DFT results

Compound & Symmetry & Method & Result \\
\hline
ordered KIn$_{0.5}$Ga$_{0.5}$Br$_2$ & P2/m, #10 & r2SCAN+rVV10 & hole effective mass at 4° from the c* axis 2.4 m_e; valence-band hole effective mass at an angle of 4° to a 6.1 m_e; b-axis hole effective mass 6.6 m_e \\
LiPbAuSe2 & P2/c & r2SCAN+rVV10 & hole eff. mass (4° from [10$\bar{1}$]) 0.28 m_e; b-axis hole effective mass 0.66 m_e; hole eff. mass (2° from [101]) 0.74 m_e \\
Hf2 N2 O1 & P1, #1 & r2SCAN & hole eff. mass (12° from [110]) 1.4 m_e; hole effective mass at 17° from the c* axis 2.6 m_e; hole eff. mass (13° from [1$\bar{1}$$\bar{1}$]) 5.0 m_e \\
P1 S2 Se1 Tl1 & Immm, #71 & r2SCAN+rVV10 & hole eff. mass (c direction) 1.1 m_e; hole effective mass along a 1.7 m_e; b-axis hole effective mass 2.7 m_e \\